First-principles data

DFT (r2SCAN) predicts that TiMo$_{2}$Al (space group F-43m) has an unscreened Drude plasma frequency ħω_p of 3.71 eV, a position of the lowest plasmon resonance of 18.45 eV, a fraction of incident sunlight absorbed by an opaque specimen of 40 %, a VLT (10 nm film) of 17 % and a mean imaginary dielectric constant ε₂ due to interband transitions at wavelengths of 800 to 2500 nm of 40.